According to r2SCAN meta-GGA, Y₂CoGe₂ (C2/m, no. 12) has a shear modulus of 62.6 GPa, a Young's modulus of 153 GPa, a Poisson ratio of 0.22, a density of 6.40 g/cm³, a hydrostatic bulk modulus of 92.0 GPa and a universal anisotropy index of 0.11.